Simulation summary

| Crystal | Space group | Method | Result |
|---|---|---|---|
| monoclinic Y₂Ti₄Al₃N₃ | #15 | DFT-r2SCAN | plasma energy ħω_p 2.36 eV; Fermi velocity vF (rms) 2.51 ×10⁵ m/s; bulk resistivity × electron mean free path 23.6 ×10⁻¹⁶ Ω m²; lowest Drude plasma frequency 1.65 eV; maximum plasma energy ħω_p 2.84 eV; ρλ along the most favorable axis 17.4 ×10⁻¹⁶ Ω m² |
| orthorhombic BaAlON(100) slab | #61 | r2SCAN+rVV10 | surface energy σ 1.23 J m⁻² |